Calculated properties

Task: estimate the r2SCAN+D3(BJ)-ATM result for Pd3Cu2 [R-3m].
Answer: unit cell volume (hexagonal axes, 15 atoms) 203.6 Å³

Task: estimate the MACE-MPA-0 (machine-learned potential) result for PbS [P63/mmc].
Answer: unit cell volume (4 atoms) 110.3 Å³

Q: What does PET-MAD-S 1.6+D3(BJ) (machine-learned potential) give for stannite Cu2HgSiTe4?
A: The unit cell volume (Z = 2) is 441.2 Å³.

Q: What does PBE give for HfZrTi2O8 [P422]?
A: The unit cell volume is 128.0 Å³ and the number of atoms in the cell is 12.

Q: What does PET-OMAD-S+D3(BJ) (machine-learned potential) give for ZnSiN2 [R-3m]?
A: The unit cell volume (hexagonal axes, 12 atoms) is 100.0 Å³ and the volume per atom is 8.333 Å³.

Q: What does r2SCAN+rVV10 give for Y4B3C4 [P-1]?
A: The unit cell volume is 151.7 Å³ and the number of formula units Z is 1.

Q: What does mBEEF give for ZrWGe [P4/nmm]?
A: The unit cell volume (Z = 2) is 103.7 Å³.

Q: What does r2SCAN+rVV10 give for Mo3Se4 [R-3]?
A: The unit cell volume (hexagonal axes, 42 atoms) is 897.5 Å³ and the volume per atom is 21.37 Å³.

Task: estimate the r2SCAN result for Pt3Cd [Pm-3m].
Answer: unit cell volume (Z = 1) 64.17 Å³

Task: estimate the LDA result for In2B2N3As [Pmm2].
Answer: unit cell volume (8 atoms) 102.9 Å³

Q: What does r2SCAN give for Ti4B4CN [R-3m]?
A: The unit cell volume (hexagonal axes) is 272.1 Å³ and the number of formula units Z is 3.

Task: estimate the PBEsol result for BAl2N3 [P-3m1].
Answer: unit cell volume (Z = 1) 43.79 Å³

Task: estimate the LAK result for MgGa2 [P6/mmm].
Answer: unit cell volume 55.56 Å³ and number of atoms in the cell 3

Task: estimate the MACE-MPA-0 (machine-learned potential) result for SbNbO4 [Cmmm].
Answer: unit cell volume (Z = 2) 168.2 Å³

Task: estimate the rev-vdW-DF2 result for BiAsSb2S3Te3 [Pm].
Answer: unit cell volume (Z = 1) 280.9 Å³ and volume per atom 28.09 Å³

Q: What does r2SCAN give for Sr2Au3Ga4Bi [P-4m2]?
A: The unit cell volume is 228.3 Å³ and the number of atoms in the cell is 10.